Calculated properties

Crystal; Symmetry; Functional; Result
VW; Cmmm; r²SCAN; "energy above the convex hull 14 meV/atom; cohesive energy 6.39 eV per atom; electronic density of states at the Fermi level N(EF) 0.94 per eV per atom; unrenormalized Sommerfeld coefficient γ0 4.42 mJ/(mol K²); theoretical density 13.36 g/cc; ΔHf (incl. SOC) -0.060 eV per atom"
Ni4Al; I4/m; r²SCAN; "energy above the convex hull 49 meV/atom; cohesive energy 4.73 eV per atom; electronic density of states at the Fermi level N(EF) 0.87 per eV per atom; unrenormalized Sommerfeld coefficient γ0 10.25 mJ/(mol K²); theoretical density 7.96 g/cc"
VSbO5; C2/c; r2SCAN, harmonic; "edge wavenumber ratio ν_high/ν_low for the first gap in the r2SCAN lattice vibration spectrum (1 in the absence of a gap) 1.4; DFT-r2SCAN zero point energy 77.3 meV/atom; entropy of lattice vibrations at 298 K at the r2SCAN level 128.8 J/(mol K)"
Hf3VP4; No. 156; r²SCAN; "energy above the convex hull 35 meV/atom; cohesive energy 5.93 eV per atom; electronic density of states at the Fermi level N(EF) 0.26 per eV per atom; unrenormalized Sommerfeld coefficient γ0 4.96 mJ/(mol K²); theoretical density 8.56 g/cc; ΔHf (incl. SOC) -1.270 eV per atom"